formula, symmetry, method, result
HfTiFe4, P-3m1, r²SCAN + spin-orbit coupling, orbital moment μ_L of Ti for spins parallel to the c axis -0.012 Bohr magnetons
CoPd₄Cu, P4/mmm, r²SCAN + spin-orbit coupling, orbital moment μ_L of Co for spins parallel to the c axis 0.103 Bohr magnetons; orbital contribution to the Co magnetic moment with spins oriented along the a axis 0.086 Bohr magnetons
Hf₄CrZn₃, P4/mmm, r²SCAN + spin-orbit coupling, orbital moment μ_L of Cr for spins parallel to the c axis -0.063 Bohr magnetons; orbital contribution to the Cr magnetic moment with spins oriented along the a axis -0.066 Bohr magnetons
Y₂CoCu, Amm2, r²SCAN + spin-orbit coupling, μ_orb of Co (spins ∥ b) 0.061 Bohr magnetons; orbital moment μ_L of Co for spins parallel to the c axis 0.067 Bohr magnetons
RaMnN₂, Cmce, r²SCAN + spin-orbit coupling, μ_orb of Mn (spins ∥ b) -0.010 Bohr magnetons
NiRuRh6, P4/mmm, r²SCAN + spin-orbit coupling, orbital contribution to the Ni magnetic moment with spins oriented along the a axis 0.061 Bohr magnetons
Mn₃Ni₂Si, Fd3̄m, r²SCAN + spin-orbit coupling, orbital contribution to the Ni magnetic moment with spins oriented along the a axis 0.011 Bohr magnetons; μ_orb of Ni (spins ∥ b) 0.008 Bohr magnetons
C₁₀H₁₂FeN₆O₂PdS₄, P1̄, r²SCAN + spin-orbit coupling, Fe orbital magnetic moment (spin quantization axis along [1 0.35 −0.43]) 0.045 Bohr magnetons; Fe orbital magnetic moment (spin quantization axis along [0.29 0.34 1]) 0.034 Bohr magnetons
ScCo₃B₂, P6/mmm, r²SCAN + spin-orbit coupling, Co orbital magnetic moment (spin quantization axis along [120]) 0.021 Bohr magnetons
VMnPd2, P4/mmm, r²SCAN + spin-orbit coupling, orbital moment μ_L of V for spins parallel to the c axis -0.019 Bohr magnetons; orbital contribution to the V magnetic moment with spins oriented along the a axis -0.014 Bohr magnetons
Ti₆Co₅Cu, Immm, r²SCAN + spin-orbit coupling, orbital contribution to the Cu magnetic moment with spins oriented along the a axis 0.005 Bohr magnetons; orbital moment μ_L of Cu for spins parallel to the c axis 0.005 Bohr magnetons
LaCo₂Ni₃, Cmmm, r²SCAN + spin-orbit coupling, μ_orb of Co (spins ∥ b) 0.070 Bohr magnetons; orbital contribution to the Co magnetic moment with spins oriented along the a axis 0.086 Bohr magnetons
CrOF, Cmcm, r²SCAN + spin-orbit coupling, orbital contribution to the Cr magnetic moment with spins oriented along the a axis -0.025 Bohr magnetons; μ_orb of Cr (spins ∥ b) -0.026 Bohr magnetons
Ni₁₂Pt₃Cu, P4/mmm, r²SCAN + spin-orbit coupling, orbital moment μ_L of Cu for spins parallel to the c axis 0.005 Bohr magnetons; orbital contribution to the Cu magnetic moment with spins oriented along the a axis 0.005 Bohr magnetons
Ti₂IrAl, F4̄3m, r²SCAN + spin-orbit coupling, orbital contribution to the Ir magnetic moment with spins oriented along the a axis 0.040 Bohr magnetons
CoIr₂Te₆, C2/m, r²SCAN + spin-orbit coupling, μ_orb of Co (spins ∥ b) 0.059 Bohr magnetons; μ_orb of Ir (spins ∥ b) 0.006 Bohr magnetons
NiPd5Zn2, Pbam, r²SCAN + spin-orbit coupling, μ_orb of Ni (spins ∥ b) 0.071 Bohr magnetons; orbital moment μ_L of Ni for spins parallel to the c axis 0.073 Bohr magnetons
CoPdZn₂, P4/mmm, r²SCAN + spin-orbit coupling, orbital moment μ_L of Co for spins parallel to the c axis 0.059 Bohr magnetons; orbital contribution to the Co magnetic moment with spins oriented along the a axis 0.068 Bohr magnetons
ScTiFe2, P4/mmm, r²SCAN + spin-orbit coupling, orbital moment μ_L of Sc for spins parallel to the c axis -0.002 Bohr magnetons; orbital contribution to the Sc magnetic moment with spins oriented along the a axis -0.002 Bohr magnetons
CsMnBi, P4/nmm, r²SCAN + spin-orbit coupling, orbital contribution to the Mn magnetic moment with spins oriented along the a axis 0.048 Bohr magnetons
HfNi₁₂Al₃, P4/mmm, r²SCAN + spin-orbit coupling, orbital moment μ_L of Hf for spins parallel to the c axis -0.002 Bohr magnetons; orbital contribution to the Hf magnetic moment with spins oriented along the a axis -0.002 Bohr magnetons
Ni₂Pd₂Cu, Cmmm, r²SCAN + spin-orbit coupling, orbital moment μ_L of Ni for spins parallel to the c axis 0.063 Bohr magnetons; orbital moment μ_L of Pd for spins parallel to the c axis 0.024 Bohr magnetons; orbital contribution to the Ni magnetic moment with spins oriented along the a axis 0.069 Bohr magnetons
Cr₂Pd₆Au, Fmmm, r²SCAN + spin-orbit coupling, μ_orb of Au (spins ∥ b) 0.004 Bohr magnetons; orbital moment μ_L of Au for spins parallel to the c axis 0.004 Bohr magnetons
MnRh₄CuAl₂, P4/mmm, r²SCAN + spin-orbit coupling, μ_orb of Rh (spins ∥ b) -0.004 Bohr magnetons; orbital moment μ_L of Rh for spins parallel to the c axis -0.004 Bohr magnetons
Ta₄MnGe, P4/mcc, r²SCAN + spin-orbit coupling, orbital contribution to the Mn magnetic moment with spins oriented along the a axis -0.043 Bohr magnetons
MnNbO₄, C2/m, r²SCAN + spin-orbit coupling, Mn orbital magnetic moment (spin quantization axis along [0.22 0 1]) -0.026 Bohr magnetons
Hf₃FeNi₂, Cmmm, r²SCAN + spin-orbit coupling, orbital moment μ_L of Fe for spins parallel to the c axis 0.014 Bohr magnetons; orbital contribution to the Fe magnetic moment with spins oriented along the a axis 0.019 Bohr magnetons
spinel HgCr₂S₄, -, r²SCAN + spin-orbit coupling, orbital contribution to the Cr magnetic moment with spins oriented along the a axis -0.022 Bohr magnetons
LaMnCo₂, Pmmn, r²SCAN + spin-orbit coupling, orbital contribution to the Co magnetic moment with spins oriented along the a axis 0.078 Bohr magnetons; orbital moment μ_L of Co for spins parallel to the c axis 0.060 Bohr magnetons
NbCo₈, I4/mmm, r²SCAN + spin-orbit coupling, orbital contribution to the Nb magnetic moment with spins oriented along the a axis -0.012 Bohr magnetons
NbFeCoAl, F4̄3m, r²SCAN + spin-orbit coupling, orbital moment μ_L of Co for spins parallel to the c axis 0.046 Bohr magnetons; orbital contribution to the Co magnetic moment with spins oriented along the a axis 0.043 Bohr magnetons
ScFe2BP, I4mm, r²SCAN + spin-orbit coupling, orbital moment μ_L of Sc for spins parallel to the c axis -0.003 Bohr magnetons